Calculated properties

- monoclinic PdNi$_3$TiHf$_2$As$_4$ (Pm): r²SCAN unit cell volume 174.8 Å³, number of atoms in the cell 11
- monoclinic AgAc$_2$P$_2$O (C2/m): r²SCAN volume of the unit cell 555.8 Å³, number of atoms in the cell 24
- Pb2ZrTiO6 (P4/mmm): GGA-PBEsol cell volume 131.7 Å³, number of atoms in the cell 10, volume per atom 13.17 Å³
- monoclinic FeMnCsTe$_3$ (C2/m): r2SCAN+rVV10 volume of the unit cell (Z = 4) 818.9 Å³, volume per atom 34.12 Å³
- trigonal Zn$_2$Au$_2$LaMg (P$\bar{3}$m1): DFT-LDA unit cell volume 115.9 Å³, number of formula units Z 1
- orthorhombic ordered TiSi$_{0.5}$Ge$_{0.5}$ (Pmmm): PET-OMAD-S (machine-learned potential) cell volume V (4 atoms) 59.27 Å³, volume per atom 14.82 Å³
- tetragonal Al$_5$RhW$_2$ (P4/mmm): PET-MAD-S 1.6 (machine-learned potential) cell volume 118.8 Å³, number of atoms in the cell 8, volume per atom 14.85 Å³
- tetragonal ScSbGa$_4$Al$_2$N$_8$ (I$\bar{4}$m2): PET-OMAD-S (machine-learned potential) unit cell volume (32 atoms) 393.2 Å³
- tetragonal SnHgNa$_2$S$_4$ (I$\bar{4}$): rev-vdW-DF2 volume of the unit cell (16 atoms) 440.0 Å³
- tetragonal GaCuI$_4$ (I$\bar{4}$): r2SCAN+D4 unit-cell volume 433.0 Å³, number of atoms in the cell 12
- SrCa3Si2 (Pmc21): GGA-PBEsol unit cell volume 337.4 Å³, number of formula units Z 2, volume per atom 28.11 Å³
- CsMgInF6 (Imma): r²SCAN unit cell volume 605.5 Å³, number of formula units Z 4, volume per atom 16.82 Å³